DFT results

[r2SCAN] LiCdGaF6 [P-31c, trigonal]: unit cell volume (18 atoms) = 211.9 Å³, volume per atom = 11.77 Å³
[r2SCAN] AuCrO2 [R-3m]: unit cell volume (hexagonal axes, Z = 3) = 144.0 Å³